We ran HSE06 + spin-orbit coupling on conduction-band electrons in KNaSe (Pnma, #62) and found that its Seebeck coefficient S at room temperature and doping concentration 1e+18 cm⁻³ is -318 μV/K, its Seebeck coefficient S at room temperature and doping concentration 1e+19 cm⁻³ is -139 μV/K and its Seebeck coefficient S at room temperature and doping concentration 1e+20 cm⁻³ is -37 μV/K. When YIn(AsO4)2 (I-4m2, #119) is calculated with DFT-r2SCAN, the root mean square atomic displacement (O, ∥ c, 298 K) is 0.080 Å and the O RMS displacement ⊥ c at 298 K is 0.102 Å.